Calculated properties

Calculations on intermetallic Pt15Zn4Sn (space group P4/mmm, tetragonal) with DFT-r2SCAN yield a minimum platinum–zinc bond distance d_min of 2.74 Å, a smallest platinum–platinum separation d_min of 2.75 Å and a minimum platinum–tin bond distance d_min of 2.77 Å.